Simulation summary

When Fe$_{2}$CoGe (iron cobalt germanide) (space group F$\bar{4}$3m) ((110) biaxial strain, ε = -1%) is calculated with GGA-PBEsol, the orbital moment of the most magnetic element is 0.034 μB, the energy relative to the unstrained cell is 2.994 meV/atom and the mean in-plane stress, positive in tension is -4.311 GPa.